TlCuZrSe3 (Cmcm), temperature: 600, bands: hse06, carriers: electrons, doping: 19 by AMSET without the carriers' screening of phonons (r2SCAN's bands fitted to HSE06's, with spin-orbit coupling) -> electron mobility at 600 K (AMSET) 7 cm² V⁻¹ s⁻¹, second-best-axis μn at 600 K computed with AMSET 1 cm² V⁻¹ s⁻¹, polar optical phonon (POP) fraction of intrinsic electron scattering at 600 K 98 %, inverse electron lifetime due to polar phonons in the impurity-free crystal at 600 K 345.3 per ps, AMSET-calculated mobility at 600 K for an electron concentration of 10¹⁹ cm⁻³ 7 cm² V⁻¹ s⁻¹, σ (AMSET, ne = 10¹⁹ cm⁻³, T = 600 K) 11 S/cm